Q: What does DFT (r2SCAN) give for Na2CrSb2S6 in C2/m?
A: The field gradient Vzz (Na) is -0.40 ×10²¹ V/m², the field gradient's asymmetry (Na) is 0.53, the quadrupole coupling size (Na) is 1.01 MHz, the highest NQR line (Na) is 0.531 MHz, the field gradient Vzz (Cr) is -2.14 ×10²¹ V/m² and the field gradient's asymmetry (Cr) is 0.36.

Q: What does r2SCAN+rVV10 give for the potassium thulium tin chloride KTmSnCl6 in P312?
A: The field gradient Vzz (Cl) is -5.03 ×10²¹ V/m², the field gradient's asymmetry (Cl) is 0.57, the quadrupole coupling size (Cl) is 9.93 MHz and the highest NQR line (Cl) is 5.23 MHz.